Task: estimate the r²SCAN+rVV10 result for Rb2TaTe3 (P-1).
Answer: elastic constant (C24) 6.2 GPa, elastic constant (C25) 1.0 GPa, elastic constant (C26) 1.9 GPa, elastic constant (C34) -2.7 GPa, elastic constant (C35) -1.5 GPa and elastic constant (C36) -0.3 GPa

Q: What does r2SCAN give for BaAu2Sn2 (I4/mmm) (fixed BaAu2Ga2 cell) (remark: without LO-TO splitting)?
A: The highest zone-center phonon is 181 cm⁻¹.

Q: What does r²SCAN + SOC give for holes in CaMg2WN4 (Pmn21)?
A: The highest power factor over relaxation time (300 K) is 25 ×10¹⁰ W/(m K² s), the highest power factor over relaxation time (600 K) is 36 ×10¹⁰ W/(m K² s) and the highest power factor over relaxation time (900 K) is 36 ×10¹⁰ W/(m K² s).

Task: estimate the r²SCAN+rVV10 result for AgSb2Se4 (C2/m).
Answer: resistivity times mean free path along worst axis 51.3 ×10⁻¹⁶ Ω m²

Q: What does PBEsol give for In7GaAs4Bi4 (Pm) (under uniaxial strain of +1% in the [010] direction, other dimensions fixed)?
A: The energy relative to the unstrained cell is 0.622 meV/atom and the uniaxial stress, positive in tension is 0.642 GPa.

Task: estimate the r²SCAN + SOC result for holes in YBiV2O8 (I-4m2).
Answer: Seebeck coefficient at 900 K (doping 1e+18 per cm³) 733 μV/K, Seebeck coefficient at 900 K (doping 1e+19 per cm³) 534 μV/K, Seebeck coefficient at 900 K (doping 1e+20 per cm³) 337 μV/K and Seebeck coefficient at 900 K (doping 1e+21 per cm³) 148 μV/K

Task: estimate the v2-sregTM result for Cd on the Sn site (9-fold site) in Ba3In2Sn3 (Cmcm) (16.7% Cd substitution).
Answer: density of states within about 0.4 eV of the Fermi level 0.455 states/eV per atom

Q: What does LAK give for Hg6S2SeTe3 (P3m1)?
A: The calculated band gap is 0.00 eV.

Task: estimate the r2SCAN result for Ba2CaBi2 (P-3m1).
Answer: elastic constant C33 41.77 GPa, elastic constant C44 14.61 GPa, highest zone-centre vibration of the computed cell 125.8 cm⁻¹, energy of mixing from Ba3Bi2 and Ca3Bi2 in the P-3m1 structure 71.9 meV/atom, Poisson's ratio (Hill average) 0.360 and longitudinal speed of sound in a polycrystal 2.571 km/s

Task: estimate the HSE06 result for KTl2NpBr8 (C2/m).
Answer: calculated least direct gap 1.21 eV

Task: estimate the r²SCAN+rVV10 result for Rb4RhSbBr12 (P4/mmm).
Answer: mean Bader basin volume (Rb) 28.1 Å³, mean Bader basin volume (Rh) 14.5 Å³, mean Bader basin volume (Sb) 15.4 Å³ and mean Bader basin volume (Br) 35.4 Å³

Q: What does r2SCAN give for La3Mg5 (Cmmm)?
A: The unscreened plasma energy of free electrons is 2.49 eV, the least unscreened plasma energy over polarisations is 2.05 eV, the lowest plasmon is 10.61 eV, the plasmonic quality −ε1/ε2 at 633 nm is 0.36, the sunlight absorbed by an opaque piece is 39 % and the daylight through a 10 nm film is 28 %.